Calculations on orthorhombic TiWSi in No. 62 with PBEsol+DMFT yield a largest paramagnetic-state d-shell local moment at long times of 0.096 μB, a maximum short-time (τ = 0) d-shell moment of 1.599 μB and a ratio of the quasiparticle effective mass to the band mass of 1.089.